boron sulfide (space group Imm2, No. 44), temperature: 300 by Boltzmann equation in r2SCAN -> r2SCAN direction-averaged lattice thermal conductivity κL at 300 K 52.5 W/mK, lowest directional κL at 300 K (r2SCAN, phonon BTE) 39.08 W/mK, ratio of κL in the most conductive direction to that in the least conductive at 300 K (Boltzmann transport, r²SCAN) 1.91, average phonon linewidth-to-frequency ratio at 300 K from the Boltzmann transport equation with r2SCAN 0.50 %, off-diagonal share of the lattice thermal conductivity at 300 K from r2SCAN Boltzmann transport 0.28 %
ordered BeSe0.5S0.5 (space group I-42d, No. 122), temperature: 300 by Boltzmann equation in r2SCAN -> r2SCAN direction-averaged lattice thermal conductivity κL at 300 K 55.2 W/mK, lowest directional κL at 300 K (r2SCAN, phonon BTE) 52.37 W/mK, ratio of κL in the most conductive direction to that in the least conductive at 300 K (Boltzmann transport, r²SCAN) 1.16, average phonon linewidth-to-frequency ratio at 300 K from the Boltzmann transport equation with r2SCAN 0.30 %, off-diagonal share of the lattice thermal conductivity at 300 K from r2SCAN Boltzmann transport 0.31 %
CdGa4ON4 (space group P3m1), temperature: 300 by Boltzmann equation in r2SCAN -> r2SCAN direction-averaged lattice thermal conductivity κL at 300 K 50.7 W/mK, lowest directional κL at 300 K (r2SCAN, phonon BTE) 17.71 W/mK, ratio of κL in the most conductive direction to that in the least conductive at 300 K (Boltzmann transport, r²SCAN) 3.80, average phonon linewidth-to-frequency ratio at 300 K from the Boltzmann transport equation with r2SCAN 0.34 %, off-diagonal share of the lattice thermal conductivity at 300 K from r2SCAN Boltzmann transport 0.31 %
RbIrTaO6 (space group Imm2, No. 44), temperature: 300 by Boltzmann equation in r2SCAN (remark: without scattering by spins) -> r2SCAN direction-averaged lattice thermal conductivity κL at 300 K 1.71 W/mK, lowest directional κL at 300 K (r2SCAN, phonon BTE) 1.59 W/mK, ratio of κL in the most conductive direction to that in the least conductive at 300 K (Boltzmann transport, r²SCAN) 1.15